DFT results

r2SCAN+rVV10 gives NaInSi2O6 (C2/c) a cell volume V (40 atoms) of 460.4 Å³ and a volume per atom of 11.51 Å³.
CHGNet 0.3.0 (machine-learned potential) gives FeNiHfTiO6 (R3) a unit-cell volume (hexagonal axes) of 338.5 Å³, a number of formula units Z of 3 and a volume per atom of 11.28 Å³.
DFT-PBEsol predicts that Cu3NF3 (Pm-3m) has a cell volume of 71.55 Å³, a number of atoms in the cell of 7 and a volume per atom of 10.22 Å³.
vdW-DF-C09 gives Hf3Ta4N7 (C2/m) a cell volume (Z = 2) of 308.4 Å³ and a volume per atom of 11.02 Å³.